First-principles data

Within r2SCAN+rVV10, Ba3Sb2O in Pbam (at 300 K) is found to have an upper cut-off frequency enclosing 50% of the integrated spectral thermal conductivity κ(ω) of 32 cm-1 and an upper cut-off frequency enclosing 90% of the integrated spectral thermal conductivity κ(ω) of 81 cm-1. Within r2SCAN+U+rVV10, trigonal Mn₂PdO₆ in P3̄1m (600 K) is found to have an upper cut-off frequency enclosing 50% of the integrated spectral thermal conductivity κ(ω) of 120 cm-1 and an upper cut-off frequency enclosing 90% of the integrated spectral thermal conductivity κ(ω) of 278 cm-1. monoclinic Ca₄Se₃S in P2/c (600 K) was studied in r2SCAN+rVV10, where its upper cut-off frequency enclosing 50% of the integrated spectral thermal conductivity κ(ω) equals 61 cm-1 and its upper cut-off frequency enclosing 90% of the integrated spectral thermal conductivity κ(ω) equals 121 cm-1. triclinic Ca₂MnSbO₆ in P1̄ (300 K) was studied in r2SCAN+U, where its upper cut-off frequency enclosing 50% of the integrated spectral thermal conductivity κ(ω) equals 78 cm-1 and its upper cut-off frequency enclosing 90% of the integrated spectral thermal conductivity κ(ω) equals 228 cm-1.